Compound & Symmetry & System & Theory & Remark & Result \\
\hline
BaSnO3(100) [Pm-3m] with an AuBr(001) [P42/ncm] overlayer, fit 2 & - & - & r2SCAN+rVV10 with HSE06 band edges & - & valence offset (film less substrate) 0.828 eV; conduction offset (film less substrate) 0.747 eV \\
CdI2-type CoBr2 & - & - & r2SCAN+U+rVV10 and HSE06 & - & electronic permittivity 4.05; ionic permittivity 2.17; refractive index 2.01; birefringence 0.208; reflectance below the gap 0.113; electronic polarisability 8.91 Å³ per formula unit \\
Cu2PdSnSe4 & I-42m, #121 & - & DFT-r2SCAN & - & interband ε2 (0.5 eV) 23; interband ε2 (0.75 eV) 24; interband ε2 (1 eV) 13; interband ε2 (1.25 eV) 6.6; interband ε2 (1.5 eV) 7.8; interband ε2 (2 eV) 5.1 \\
SrMnAsF & P4/nmm & at 300 K & DFT-r2SCAN & - & lattice thermal conductivity within one 100 nm grain (a) 5.5 W/(m K); lattice thermal conductivity within one 100 nm grain (b) 5.5 W/(m K); lattice thermal conductivity within one 100 nm grain (c) 2.5 W/(m K) \\
NaCaPr6Ni16In16 & C2/m & - & DFT-PBEsol & 4f moments left out & net magnetic moment 0.00 μB per atom \\
Sc5PtZn4 & P4/mmm, #123 & - & DFT-r2SCAN & - & mean Bader charge (Sc) 1.50 e; mean Bader charge (Pt) -1.95 e; mean Bader charge (Zn) -1.38 e \\
Ni7Ir3 & C2/m & - & DFT-r2SCAN & - & nearest neighbours (Ni–Ni) 2.50 Å; nearest neighbours (Ni–Ir) 2.51 Å \\
Zr3Pd5 & P4/mmm, #123 & - & DFT-r2SCAN & - & formation energy -0.76 eV per atom \\